Calculated properties

DFT (r2SCAN) predicts that SnGe (space group Amm2) (-1% [100] uniaxial strain) has a longest distance from Sn to its first shell of neighbours of 3.522 Å and a mean transverse strain of 0.368 %.